First-principles data

- ZrSnPt2S8 (C2/m): GGA-PBEsol volume 21.1 Å³/atom
- Rb2K2RuO4 (No. 12): r²SCAN shifted to the HSE06 gap computed onset above band gap 0.03 eV, onset of direct absorption at 10 per μm 2.87 eV, direct absorption at 589 nm 0.00 per μm, efficiency of an ideal solar cell 0.5 μm thick by direct absorption 6.5 %
- C14H22CoN4O10 (No. 2): r²SCAN+rVV10 shifted to the HSE06 gap onset of direct absorption at 1 per μm 5.11 eV, computed onset above band gap 0.69 eV, onset of direct absorption at 10 per μm 6.75 eV, direct absorption at 589 nm 0.00 per μm, efficiency of an ideal solar cell 0.5 μm thick by direct absorption 0.0 %
- AlSiTe (R-3m): r²SCAN+rVV10 shifted to the HSE06 gap refractive index at long wavelengths 2.90, electronic permittivity 8.41, refractive index at 589 nm 3.22, birefringence at long wavelengths 0.158, birefringence at 589 nm 0.196, onset of direct absorption at 1 per μm 2.68 eV
- CaPt2Si (Pnma): r²SCAN computed band gap 0.00 eV
- ZrTaSi (No. 62): r²SCAN phonon-limited resistivity at 300 K 31.8 μΩ cm
- ordered Cs0.5Rb1.5InBr3 (No. 12): r²SCAN+rVV10 distance to the next valence band 0.00 eV
- Mg2Mn3TiS8 (No. 12): r²SCAN states at the Fermi level 0.22 per eV per atom
- AgAu (No. 51): HSE computed band gap 0.00 eV
- ordered Zr0.25Ti0.75Ru (No. 47): r²SCAN nearest neighbours (Ti–Ru) 2.63 Å, nearest neighbours (Zr–Ru) 2.70 Å
- Y5Cu2Ga (I4/mcm): r²SCAN mean Bader charge (Y) 1.29 e, mean Bader charge (Cu) -1.94 e, mean Bader charge (Ga) -2.45 e
- ZnCdAl2I8 (P1): r²SCAN+D3(BJ) mean electron mass 0.61 m_e
- LaPt2B (P6222): r²SCAN thermal pressure at 300 K (a) 4.0 MPa/K, thermal pressure at 300 K (b) 4.0 MPa/K, thermal pressure at 300 K (c) 3.4 MPa/K
- GaCr3HfSe8 (No. 160): r²SCAN bulk over shear modulus 1.79, longitudinal sound speed 4.09 km/s, transverse sound speed 2.32 km/s, mean sound speed 2.58 km/s, Debye temperature 271 K, minimum lattice thermal conductivity 0.61 W/(m K)
- V4O5F7 (No. 1): r²SCAN+U magnetisation 0.058 T
- Rh2NiGa (No. 123): r²SCAN log moment slope with log volume 0.93, hydrostatic bulk modulus 220 GPa
- bismuthinite (Bi2S3) (Pnma): r²SCAN+rVV10 and r²SCAN electron Frohlich coupling 1.28, electron polaron binding 36 meV, mean longitudinal polar phonon 27 meV
- K3TlCe3S8 (No. 166): r²SCAN+rVV10 sizes of spin moments (with spin-orbit coupling, Ce) 0.66 μB
- FePt5 (No. 65): HISS lowest optical phonon at the zone centre (negative if imaginary) 100.5 cm⁻¹
- LaB6(111) on top of TiC(100): r²SCAN+rVV10 work of separation 1.76 J/m², shortest distance across 1.67 Å, contact potential -0.824 eV
- Sn3S5Se (No. 157), nanosheet, layer number N = 1: LDA cleavage energy 0.22 J/m2
- EuIBr (Pnma): r²SCAN+rVV10 rms displacement along one axis at 298 K (Eu) 0.122 Å, rms displacement along one axis at 298 K (I) 0.121 Å, rms displacement along one axis at 298 K (Br) 0.117 Å
- V5Si3 (I4/mcm): r²SCAN interband ε2 (0.5 eV) 73, interband ε2 (0.75 eV) 55, interband ε2 (1 eV) 40, interband ε2 (1.25 eV) 30, interband ε2 (1.5 eV) 26, interband ε2 (2 eV) 21
- amorphous NbTiWZrOx (Nb:Ti:W:Zr = 38:28:18:16): r²SCAN+rVV10 (remark: a learned potential made the glass) electronic dielectric constant 4.54, static dielectric constant 21.2